Simulation summary

1. In₄AlGaP₃As₃ (Cm): TPSS conventional cell volume (Z = 2) 616.5 Å³
2. Li₂SrSe₂ (P3̄m1): WC conventional cell volume 113.1 Å³, number of formula units Z 1
3. Hf₄ZnGaN₂ (P6̄m2): DFT (r2SCAN) conventional cell volume (Z = 1) 123.4 Å³
4. ScPt₂Ge (Pnma): DFT (r2SCAN) conventional cell volume 269.1 Å³, number of formula units Z 4
5. PdNiGeSi (Pm): DFT (r2SCAN) conventional cell volume (16 atoms) 224.8 Å³
6. Ba₂AgC₁₂Bi₂ (Pmma): r2SCAN+rVV10 conventional cell volume (34 atoms) 618.1 Å³, volume per atom 18.18 Å³
7. gallium oxide (C2/m): DFT (PBEsol) conventional cell volume 333.6 Å³, number of atoms in the cell 30
8. WPO₅ (Pnma): PET-OMAD-S (machine-learned potential) conventional cell volume (28 atoms) 397.6 Å³